Computed values

r2SCAN gives Mg4Pd2Ga3 (C2/m) a density of states at the Fermi level of 0.26 per eV per atom.
r2SCAN shifted to the HSE06 gap gives ScAm3O6 (R-3) a calculated absorption onset relative to the band gap of 0.03 eV, an energy at which direct absorption first reaches 10 per micrometre of 2.63 eV, a direct contribution to the absorption coefficient at 589 nm of 0.00 per μm and an ideal solar conversion efficiency of a 0.5 micron thick PV cell without phonon-assisted absorption of 10.0 %.
r2SCAN+rVV10 gives ZnNiTe (R3m) an ω_p of 3.76 eV, a root-mean-square Fermi velocity of 4.33 ×10⁵ m/s, an interconnect figure of merit ρλ of 15.8 ×10⁻¹⁶ Ω m², a lowest free-carrier plasma energy of 1.67 eV, a largest principal plasma frequency of 4.45 eV and a figure of merit ρλ along the optimal transport axis of 11.4 ×10⁻¹⁶ Ω m².
r2SCAN+SOC gives the point defect Mo_Sc (next to 5 As and 1 Te) in Sc4As3Te (Cmmm) (1 in 16) a density of states within about 0.4 eV of the Fermi energy of 0.324 states/eV per atom.
r2SCAN+rVV10 predicts that Rb2AuCdO (P2_1/m) has a density of states at the Fermi level with spin-orbit coupling of 0.21 per eV per atom.
r2SCAN gives Ta6Nb3Mo (P2_1/m) a Ta 5d projected DOS at the Fermi level (states/eV per Ta atom) of 0.97, a Nb 4d projected DOS at the Fermi level (states/eV per Nb atom) of 1.08 and a Mo 4d projected DOS at the Fermi level (states/eV per Mo atom) of 0.67.
r2SCAN+U predicts that Rb2NiOsO6 (P-3m1) has a hull distance of 158 meV/atom, a theoretical density of 5.36 g/cc and an energy of formation including the spin-orbit interaction of -1.359 eV per atom.
r2SCAN+rVV10 predicts that C12H32CaO19 (C2) has a m_h* along b of 6.2 m0 and a hole effective mass at 7° from [10−1] of 20 m0.